First-principles data

[DFT-r2SCAN] Ge3Si (P21/m), -1% biaxial strain in the (001) plane: largest Si–ligand distance in the first coordination shell = 2.408 angstrom, perpendicular strain ε_⊥ along the (001) normal = 0.417 %
[r2SCAN+rVV10] GeI3 (R-3), (10-11) surface: surface energy γ = 0.11 J/m²